Computed values

crystal & symmetry & functional & unit-cell volume [Å³] & number of formula units Z & volume per atom [Å³] \\
\hline
Mo$_{2}$S$_{3}$Se & P1, no. 1 & rev-vdW-DF2 & 111.1 & 1 & 18.52 \\